* SrSc2HfO6 [Imm2]: CHGNet 0.3.0 (machine-learned potential) unit cell volume 259.6 Å³, number of atoms in the cell 20
* SnCl4 [P2/c]: PBE+D3(BJ) (remark: doubtful) unit cell volume 272.1 Å³, number of atoms in the cell 10
* 1T-SnSe2: optB88-vdW unit cell volume 82.09 Å³, number of atoms in the cell 3
* Zr3TiN4 [R-3m]: GGA-PBEsol unit cell volume (hexagonal axes) 268.5 Å³, number of atoms in the cell 24
* hexagonal K2MnF6: GGA-PBE unit cell volume (18 atoms) 282.1 Å³, volume per atom 15.67 Å³
* ZnGa2GeN4 [I-42m]: PET-MAD-S 1.6+D3(BJ) (machine-learned potential) unit cell volume 179.7 Å³, number of atoms in the cell 16
* NaLiNb2O6 [R3]: GGA-PBEsol unit cell volume (hexagonal axes) 340.2 Å³, number of formula units Z 3
* TaPdHg2 [P4/mmm]: PET-OMat-S (machine-learned potential) unit cell volume (Z = 1) 75.72 Å³
* NaTiNI [R3m]: revPBE unit cell volume (hexagonal axes, 12 atoms) 229.9 Å³, volume per atom 19.16 Å³
* Cu2IO6 [P2/m]: r²SCAN+rVV10 unit cell volume (18 atoms) 192.8 Å³
* W2Mo2STe7 [Pm]: PBE+D3(BJ) unit cell volume 282.8 Å³, number of formula units Z 1
* Sc3N2 [C2/m]: r²SCAN+rVV10 unit cell volume (10 atoms) 140.4 Å³
* Au5Ag [P2/m]: GGA-PBEsol unit cell volume 101.6 Å³, number of atoms in the cell 6
* MgY2SiO6 [R-3]: PBE0 unit cell volume (hexagonal axes, Z = 3) 306.5 Å³
* Cs2S2 [Immm]: r²SCAN+rVV10 unit cell volume 331.7 Å³, number of atoms in the cell 8, volume per atom 41.46 Å³
* Zr3Zn2In [P4/mmm]: HSE06 hybrid DFT unit cell volume (Z = 1) 117.7 Å³, volume per atom 19.61 Å³
* Ti3Os [Pm-3n]: GGA-PBE unit cell volume (8 atoms) 126.4 Å³
* CsOs2P2 [I4/mmm]: r2SCAN meta-GGA unit cell volume 227.9 Å³, number of atoms in the cell 10
* Rb2SiAs2 [Ibam]: r2SCAN meta-GGA unit cell volume 649.6 Å³, number of formula units Z 4
* AgAu2N [P4/mmm]: SCAN unit cell volume (Z = 1) 77.07 Å³, volume per atom 19.27 Å³
* Hf2RhAu3 [P4mm]: DFT-LDA unit cell volume 101.6 Å³, number of atoms in the cell 6
* K2TaBr6 [Fm-3m]: GGA-PBEsol unit cell volume 1104 Å³, number of atoms in the cell 36
* HgPb2P2 [P-3m1]: r²SCAN+rVV10 unit cell volume (Z = 1) 153.2 Å³
* GeS [Pca2_1]: r²SCAN+D4 unit cell volume 187.1 Å³, number of atoms in the cell 8